DFT results

[r2SCAN meta-GGA] Bi2WO6 (bismuth tungstate) (No. 41): volumetric mass density = 9.24 g/cc, formation energy with respect to competing phases = -44 meV atom⁻¹, cohesive energy per atom = 5.11 eV per atom [measured: Bi2WO6 (Pca21): density 9.5 g/cm³]
[r2SCAN+rVV10] amorphous Te0.77Ge0.12Sb0.11 (remark: a learned potential made the glass): gravimetric density = 5.657 g/cc, Young's modulus = 19.843 GPa, mean coordination = 2.594, mean bond length = 2.804 Å, formation energy = 0.065 eV per atom
[r2SCAN meta-GGA] Ca3Pd4Y (No. 6): volumetric mass density = 5.74 g/cc, formation energy with respect to competing phases = -9 meV atom⁻¹, cohesive energy per atom = 4.09 eV per atom, D(EF) = 0.33 per eV per atom
[r2SCAN meta-GGA] Ga3GeY (No. 62): volumetric mass density = 5.80 g/cc, formation energy with respect to competing phases = -7 meV atom⁻¹, cohesive energy per atom = 3.78 eV per atom, D(EF) = 0.22 per eV per atom
[r2SCAN meta-GGA] LaTaO4 (P21/c): volumetric mass density = 8.02 g/cc, formation energy with respect to competing phases = 45 meV atom⁻¹, cohesive energy per atom = 7.35 eV per atom
[DFT (PBEsol)] Co6Pt4Si2Zr (No. 187): volumetric mass density = 12.58 g/cc, mean NN distance = 2.491 Å, lattice parameter a = 4.863 Å, c-axis lattice parameter = 8.257 Å, average distance from the Pt site to its first coordination shell = 2.553 Å
[r2SCAN+U] CuMnO5Y2 (No. 31): volumetric mass density = 5.05 g/cc, formation energy with respect to competing phases = 15 meV atom⁻¹
[r2SCAN meta-GGA] Sn2OF5 (C2/m): volumetric mass density = 5.05 g/cc, formation energy with respect to competing phases = -17 meV atom⁻¹, cohesive energy per atom = 4.21 eV per atom
[r2SCAN meta-GGA] Cd3ReO6 (P21/c): volumetric mass density = 8.26 g/cc, formation energy with respect to competing phases = 24 meV atom⁻¹, cohesive energy per atom = 4.22 eV per atom
[r2SCAN meta-GGA] amorphous Ca0.52W0.27Ni0.11Hf0.1 (remark: a learned potential made the glass): gravimetric density = 5.359 g/cc, mean coordination = 11.967, mean bond length = 3.368 Å, formation energy = 0.267 eV per atom
[r2SCAN+rVV10] NaS2Tl3 (No. 26): volumetric mass density = 7.25 g/cc, formation energy with respect to competing phases = 39 meV atom⁻¹, cohesive energy per atom = 2.98 eV per atom
[r2SCAN meta-GGA] La5NiZn4 (No. 123): volumetric mass density = 6.60 g/cc
[r2SCAN meta-GGA] FeV6W (No. 38): volumetric mass density = 8.53 g/cc
[r2SCAN meta-GGA] Sc2CuSi3 (Fmmm): volumetric mass density = 4.00 g/cc, formation energy with respect to competing phases = 17 meV atom⁻¹, cohesive energy per atom = 4.97 eV per atom, D(EF) = 0.29 per eV per atom
[r2SCAN meta-GGA] B31MnN32 (No. 215): volumetric mass density = 3.60 g/cc, formation energy with respect to competing phases = 140 meV atom⁻¹, cohesive energy per atom = 6.66 eV per atom
[r2SCAN meta-GGA] Ga35N36Zn (No. 156): volumetric mass density = 6.10 g/cc, cohesive energy per atom = 4.41 eV per atom, D(EF) = 0.139 per eV per atom
[HSEsol] CsErS2 (No. 166): volumetric mass density = 5.51 g/cc, formation energy with respect to competing phases = -75 meV atom⁻¹
[r2SCAN meta-GGA] Ba2ZnGeSi2 (Fmmm): volumetric mass density = 4.93 g/cc, cohesive energy per atom = 3.66 eV per atom, D(EF) = 0.467 per eV per atom
[r2SCAN meta-GGA] Ga3PdU2 (No. 8): volumetric mass density = 10.73 g/cc, formation energy with respect to competing phases = 29 meV atom⁻¹, cohesive energy per atom = 4.38 eV per atom, D(EF) = 0.83 per eV per atom
[r2SCAN meta-GGA] CrMoSi4 (No. 65): volumetric mass density = 5.73 g/cc, cohesive energy per atom = 4.96 eV per atom, D(EF) = 0.071 per eV per atom
[r2SCAN meta-GGA] FeNi2Sn (No. 225): volumetric mass density = 9.17 g/cc, formation energy with respect to competing phases = 104 meV atom⁻¹, cohesive energy per atom = 4.37 eV per atom, D(EF) = 0.45 per eV per atom
[r2SCAN+rVV10] NiP4Pd2S2 (No. 14): volumetric mass density = 5.00 g/cc, formation energy with respect to competing phases = 23 meV atom⁻¹, cohesive energy per atom = 4.26 eV per atom
[r2SCAN meta-GGA] Au5BaSi2 (No. 62): volumetric mass density = 11.7 g/cc
[r2SCAN meta-GGA] CdHg4Se5 (Imm2): volumetric mass density = 7.392 g/cc, mean NN distance = 2.668 Å, lattice parameter a = 4.373 Å, unit-cell parameter b = 21.83 Å, c-axis lattice parameter = 6.163 Å, average Se-site bond length (4 nearest neighbors) = 2.673 Å